First-principles data

crystal & symmetry & case & measured & functional & remark & result \\
\hline
CaAg3Ga & I4mm & on the lattice of SrAg3Ga & - & PBEsol & - & c-axis resistivity scaling figure of merit (ρ$_{0λ}$) 18.38 10⁻¹⁶ Ω m² \\
SrCa$_{2}$PN & P4/mmm & CB electrons & - & HSE06 + SOC & - & peak τ-scaled power factor σS²/τ at 600 K under the constraint abs(S) ≥ 100 μV K⁻¹ 9.6 ×10¹⁰ W/(m K² s); peak τ-scaled power factor σS²/τ at 900 K under the constraint abs(S) ≥ 100 μV K⁻¹ 22 ×10¹⁰ W/(m K² s) \\
Cu$_{13}$Al$_{2}$SnS$_{16}$ & Pmm2 & - & - & r2SCAN & - & magnetic moment 0.0 μB per atom \\
Ca$_{5}$Au$_{4}$Zn & P4/mmm & - & - & r2SCAN & - & C11 77.3 GPa; C12 39.3 GPa; C13 38.9 GPa; C33 72.4 GPa; C44 20.8 GPa; C66 25.1 GPa \\
La$_{2}$ZnZrO$_{6}$ & R-3 & - & - & r2SCAN & - & E$_{hull}$ 57 meV/atom; E$_{coh}$ 6.49 eV/atom; ρ 6.62 g/cm³ \\
SrZn$_{2}$WN$_{4}$ & I-42m & - & - & HSE06 & - & calculated band-gap energy 2.9 eV \\
Eu$_{3}$GaP$_{3}$ & Cmce & - & - & r2SCAN+rVV10 & - & modulus of rigidity (G) 33.1 GPa; modulus of elasticity 83.4 GPa; Poisson ratio 0.26; ρ 6.05 g/cm³; bulk modulus 57.6 GPa; universal elastic anisotropy index 0.21 \\
NaCuCl4 & P21/c & - & - & r2SCAN+rVV10 & - & average volume per atom 23 A^3/atom \\
HoTe3 & Cmcm & electrons & - & r2SCAN + SOC & The undoped crystal's own electrons and holes change the coefficient by 10 μV/K or more up to 10²¹ per cm³ at 300 K, up to 10²¹ at 600 K and up to 10²¹ at 900 K, and the second set's often at heavier doping and lower temperature too. Those values hang on the overlap, and on giving electrons and holes the same relaxation time. r2SCAN can close a real gap & 300 K Seebeck coefficient when doped to 1e+18 carriers per cubic centimeter -4 uV/K; 300 K Seebeck coefficient when doped to 1e+19 carriers per cubic centimeter -4 uV/K; 300 K Seebeck coefficient when doped to 1e+20 carriers per cubic centimeter -3 uV/K; 300 K Seebeck coefficient when doped to 1e+21 carriers per cubic centimeter -2 uV/K \\
TiFeSi & Amm2 & - & - & r2SCAN & - & mean Bader charge on titanium atoms 1.38 e; mean Bader charge on iron atoms -0.33 e; mean Bader charge on silicon atoms -1.05 e \\
chalcopyrite CuBSe$_{2}$ & - & - & - & r2SCAN+D3(BJ) & - & lowest q = 0 optical phonon frequency ν$_{opt}$ (minus sign if imaginary) 77.83 cm^-1; mean clamped-ion dielectric constant 8.828; orientationally averaged refractive index in the long-wavelength limit 2.971 \\
Li$_{2}$Mn$_{3}$I$_{8}$ & R-3m & - & - & r2SCAN+U+rVV10 & - & calculated band-gap energy 3.0 eV \\
Cu$_{3}$Si & P4/mmm & - & Cu3Si (phase not stated): resistivity = 53 μΩ cm (film, 293 K) & PBEsol & - & intrinsic resistivity at 300 K 6 μΩ·cm \\
monoclinic NiP$_{2}$ & - & - & - & r2SCAN & - & Ni–P nearest-neighbor distance 2.19 Å \\
Li$_{2}$CaTa$_{2}$O$_{7}$ & Cmcm & - & - & r2SCAN & has imaginary modes & high-frequency dielectric constant 4.19; refr. index 2.05; birefringence 0.074; reflectance in the transparent region below the gap 0.118; electronic polarisability 16.9 Å³ per formula unit; maximum polar LO phonon wavenumber 932 cm^-1 \\
Na3Bi2Cl9 & P321 & - & - & r2SCAN shifted to the HSE06 gap + SOC & - & direct absorption edge (α = 1 μm⁻¹) 3.12 eV; calculated absorption onset energy minus bandgap 0.12 eV; direct absorption edge (α = 10 μm⁻¹) 3.45 eV; direct contribution to the absorption coefficient at 589 nm 0.00 per μm; ideal PCE at 0.5 μm absorber thickness (direct transitions only) 3.1 % \\